{"formula": "Ga2Ni2Li2Si", "sg": "No. 166", "xc": "PBEsol", "net magnetic moment [μB/formula unit]": 0.00}
{"formula": "WVTi2C4", "sg": "No. 119", "xc": "r2SCAN", "remark": "the magnetic order is undecided", "total magnetic moment [μB/formula unit]": 0.00}
{"formula": "YPd2Ga", "sg": "Pnma", "xc": "r2SCAN", "magnetic moment [μB/formula unit]": 0.00}
{"formula": "CrYbSb", "sg": "No. 129", "xc": "r2SCAN+rVV10", "total spin moment [μB per formula unit]": 0.00}
{"formula": "NiBa2TeO6", "sg": "No. 166", "xc": "r2SCAN+U", "total magnetic moment [μB/formula unit]": 0.00}
{"formula": "MoMgBa2O6", "sg": "No. 225", "xc": "r2SCAN+U", "magnetic moment [μB per formula unit]": 0.00}
{"formula": "Zn2Ti3", "sg": "No. 139", "xc": "r2SCAN", "magnetic moment [μB per formula unit]": 0.66}
{"formula": "CoPtNi2", "sg": "P4/mmm", "xc": "LDA", "total magnetic moment [μB per formula unit]": 3.36}
{"formula": "Co7Sn", "sg": "Fm-3m", "xc": "LDA", "remark": "another spin order may be lower", "magnetic moment per formula unit [μB]": 10.18}
{"formula": "MoCr2MgO6", "sg": "No. 146", "xc": "r2SCAN+rVV10", "remark": "the magnetic order is undecided", "total spin moment [μB per formula unit]": 0.00}
{"formula": "Pd2SmCaAs2", "sg": "No. 164", "xc": "PBEsol+SOC", "remark": "another spin order may be lower", "net magnetic moment [μB/formula unit]": 5.11}
{"formula": "Bi2AuF12", "sg": "P-1", "xc": "r2SCAN+rVV10", "total spin moment [μB per formula unit]": 0.00}
{"formula": "TiPt2Si", "sg": "No. 63", "xc": "r2SCAN", "total magnetic moment per formula unit [μB]": 0.00}
{"formula": "Rh16Sc6Si7", "sg": "No. 225", "xc": "r2SCAN", "net moment [μB/formula unit]": 0.00}
{"formula": "CoAlB2O6", "sg": "No. 148", "xc": "r2SCAN+U+rVV10", "net moment per formula unit [μB]": 0.00}
{"formula": "Tc3Nb3Na2Te6", "sg": "No. 6", "xc": "r2SCAN+rVV10", "magnetic moment [μB/formula unit]": 0.00}
{"formula": "NiY4O7", "sg": "No. 12", "xc": "r2SCAN", "total magnetic moment [μB per formula unit]": 0.00}
{"formula": "Co2Pt3", "sg": "No. 65", "xc": "BEEF-vdW", "remark": "another spin order may be lower", "total magnetic moment [μB/formula unit]": 5.09}
{"formula": "Be8Si8Sb15N", "sg": "No. 5", "xc": "HSE06", "net magnetic moment [μB per formula unit]": 0.00}
{"formula": "Li2C3Se", "sg": "R32", "xc": "r2SCAN", "net magnetic moment [μB per formula unit]": 0.00}
{"formula": "SnCuF6", "sg": "No. 2", "xc": "r2SCAN", "remark": "the magnetic order is undecided", "total spin moment [μB/formula unit]": 0.00}
{"formula": "GaIr4Mn", "sg": "No. 187", "xc": "r2SCAN", "total spin moment [μB/formula unit]": 0.00}
{"formula": "MoLiN2F4", "sg": "No. 82", "xc": "r2SCAN", "total magnetic moment per formula unit [μB]": 0.00}
{"formula": "BaLa2ZnO5", "sg": "I4/mcm", "xc": "HSE06", "net moment [μB/formula unit]": 0.00}